Within PBE, chromium monosulfide in C2/c is found to have a spin moment per Cr atom of 2.95 μB. When CrS (C2/c) is measured, the ordered moment is 3.4 μB (monoclinic, for Cr, neutron diffraction).